Calculated properties

- In7As5Sb2 (I-4m2, no. 119), Sn_In (site 4 of 4), 1/14 substitution: rev-vdW-DF2 (remark: doubtful: it includes the strain energy of another functional's geometry) substitutional energy 0.63 eV
- Ba2ZnO3 (C2/c, no. 15), Au_Zn, 1/4 substitution: MACE-MPA-0 (machine-learned potential) substitutional energy 2.87 eV
- LaFeIrSi2 (I-4m2, no. 119), Ca_La, 1/5 substitution: r2SCAN substitutional energy 0.69 eV
- La2Pd2Pb (P4/mbm, no. 127), Pt_Pd, 1/12 substitution: PET-OMat-S (machine-learned potential) substitutional energy -0.58 eV
- Mg4IrRhSn2 (P-6m2), Co substituting for Rh, 1 in 4: BLYP (remark: doubtful: it includes the strain energy of another functional's geometry) substitutional energy 1.34 eV
- plumboselite (Pb3SeO5), Te_Se, 1/4 substitution: rVV10 substitutional energy -0.33 eV
- Pt2AgSe4 (P2/m, no. 10), Cl_Se (next to 1 Ag and 3 Pt), 1/16 substitution: r2SCAN substitutional energy 0.57 eV
- Ca2RuIr3Si4 (P-4m2, no. 115), La_Ca, 1/8 substitution: PET-MAD-S 1.6 (machine-learned potential) substitutional energy -0.72 eV
- Ca2Cu4SiGe (P-3m1), Zn substituting for Cu (next to 3 Cu and 3 Si), 1 in 16: MACE-MPA-0 (machine-learned potential) substitutional energy 0.18 eV
- Sr3Sc2Cu2O5Se2 (I4/mmm, no. 139), Bi_Se, 1/4 substitution: PET-MAD-S 1.6 (machine-learned potential) substitutional energy 2.50 eV
- KScS2 (R-3m, no. 166), As_S, 1/14 substitution: HSE06 (remark: doubtful: it includes the strain energy of another functional's geometry) substitutional energy 3.44 eV
- Ta3TiV2C6 (P3m1, no. 156), Si_C (site 2 of 6), 1/24 substitution: HSE06 (remark: doubtful: the cells may differ in a second way, such as a distortion that only some of them made, so their differences needn't come from the stated change) substitutional energy 3.85 eV